Computed values

Formula; Space group; Method; Result
PbTiO3; C2/m; r²SCAN+rVV10; "monolayer IP 5.60 eV; electron affinity of an isolated layer 2.22 eV; layer thickness between outermost atomic planes 4.61 Å; repeat distance per layer in the bulk 5.75 Å; shortest distance between atoms in adjacent layers 2.80 Å"
Ti3TeS8; R-3m; r²SCAN+rVV10; "monolayer IP 6.34 eV; electron affinity of an isolated layer 5.58 eV; layer thickness between outermost atomic planes 2.82 Å; layer strain upon isolation from the bulk 0.0 %; repeat distance per layer in the bulk 5.90 Å; shortest distance between atoms in adjacent layers 3.64 Å"